{"formula": "Sr2VO4", "sg": "P21/c", "xc": "r²SCAN+U", "remark": "the magnetic order is undecided", "total spin moment [μB per formula unit]": 0.00}
{"formula": "CoNi3Cu8", "sg": "Pm-3m", "xc": "PW91", "remark": "another spin order may be lower", "total spin moment [μB per formula unit]": 1.67}
{"formula": "Fe5CoPtNi", "sg": "P4/mmm", "xc": "DFT-PBEsol", "remark": "another spin order may be lower", "total spin moment [μB per formula unit]": 15.32}
{"formula": "BaCe2CuSe5", "sg": "I4/mcm", "xc": "r²SCAN+rVV10", "total spin moment [μB per formula unit]": 0.00}
{"formula": "TaTiVSnS8", "sg": "P2/m", "xc": "HSE06+D3(BJ)", "remark": "another spin order may be lower", "total spin moment [μB per formula unit]": 2.00}
{"formula": "La2Nb12W3O37", "sg": "C2/m", "xc": "DFT-PBEsol", "total spin moment [μB per formula unit]": 0.00}
{"formula": "SrSc18Hf5N24", "sg": "I4/mmm", "xc": "DFT-r2SCAN", "total spin moment [μB per formula unit]": 0.00}
{"formula": "SrReO4", "sg": "Pbcn", "xc": "DFT-r2SCAN", "remark": "the magnetic order is undecided", "total spin moment [μB per formula unit]": 1.00}
{"formula": "TiV2Co20Si6", "sg": "Fm-3m", "xc": "DFT-PBE", "remark": "another spin order may be lower", "total spin moment [μB per formula unit]": 12.32}
{"formula": "Sr4MnO5", "sg": "Pmmm", "xc": "DFT-r2SCAN", "remark": "the magnetic order is undecided", "total spin moment [μB per formula unit]": 0.00}
{"formula": "Ba16Sn7GeO32", "sg": "C2/m", "xc": "r²SCANh", "total spin moment [μB per formula unit]": 0.00}
{"formula": "NpP", "sg": "Pm-3m", "xc": "WC", "remark": "another spin order may be lower", "total spin moment [μB per formula unit]": 3.78}